{"formula": "A15 Cr3Ru", "xc": "HSE", "unit cell volume [Å³]": 95.14, "number of atoms in the cell": 8, "volume per atom [Å³]": 11.89}
{"formula": "MnGa2", "sg": "P4/mmm", "xc": "r²SCAN", "unit cell volume (3 atoms) [Å³]": 48.81}
{"formula": "FeGaAlRhO6", "sg": "P3m1", "xc": "HSE", "unit cell volume [Å³]": 101.0, "number of formula units Z": 1, "volume per atom [Å³]": 10.10}
{"formula": "TiO2", "sg": "P3221", "xc": "PET-MAD-S 1.6 (machine-learned potential)", "unit cell volume (9 atoms) [Å³]": 177.7}
{"formula": "NaBa3BiO6", "sg": "R-3c", "xc": "DFT-LDA", "unit cell volume (hexagonal axes, 66 atoms) [Å³]": 1102, "volume per atom [Å³]": 16.70}
{"formula": "TiNi2Si2", "sg": "I4/mmm", "xc": "r²SCAN", "unit cell volume [Å³]": 127.3, "number of atoms in the cell": 10}
{"formula": "TaSiC2", "sg": "P63mc", "xc": "GGA-PBE", "unit cell volume (Z = 2) [Å³]": 99.68}
{"formula": "Ga4N3P", "sg": "P-43m", "xc": "r2SCAN+D3(BJ)", "unit cell volume (Z = 1) [Å³]": 108.2, "volume per atom [Å³]": 13.52}
{"formula": "Cu12ZnGe3", "sg": "P4/mmm", "xc": "r²SCAN", "unit cell volume [Å³]": 196.0, "number of atoms in the cell": 16}
{"formula": "Ga5P4As", "sg": "R3m", "xc": "GFN1-xTB (tight binding)", "unit cell volume (hexagonal axes) [Å³]": 683.1, "number of atoms in the cell": 30}
{"formula": "NbNiSi", "sg": "P-62m", "xc": "mBEEF", "unit cell volume (Z = 3) [Å³]": 118.9}
{"formula": "NpBr3", "sg": "P63/m", "xc": "PET-OMat-S+D3(BJ) (machine-learned potential)", "unit cell volume [Å³]": 230.8, "number of atoms in the cell": 8, "volume per atom [Å³]": 28.84}